First-principles data

Calculations on Cu2ZnSnTe2Se2 [C2] with r²SCAN+rVV10 yield a Se 4p-band center vs. VBM (occupied states) of -3.88 eV.
With r²SCAN+rVV10, we obtain for C15H12CdN4O4 [P-1] an elastic tensor component C44 of 12.3 GPa, an elastic tensor component C55 of 16.3 GPa, an elastic tensor component C66 of 6.7 GPa, an elastic tensor component C14 of 2.9 GPa, an elastic tensor component C15 of 8.3 GPa and an elastic tensor component C16 of 2.2 GPa.
Calculations on CoFeCrO4 [P4_122] with HSE06 yield a calculated smallest valence-to-conduction band separation at the same k-point of 3.20 eV.
Calculations on Zn4In2Ga5 [C2/m] with r2SCAN yield an E_form of 0.06 eV per atom.